| Compound | Space group | Method | Result |
|---|---|---|---|
| Mo2N | Pmmn | LDA | cell volume V 69.40 Å³; number of atoms in the cell 6; volume per atom 11.57 Å³ |
| AuGeTe | Pca21 | r2SCAN | cell volume (Z = 4) 282.7 Å³ |
| Al1 Ga2 N4 Sc1 | Pm, #6 | PET-OMat-S+D3(BJ) (machine-learned potential) | unit cell volume 95.25 Å³; number of formula units Z 1 |
| chromium(II) selenide (CrSe) | P63/mmc, #194 | BLYP | unit cell volume 77.19 Å³; number of atoms in the cell 4; volume per atom 19.30 Å³ |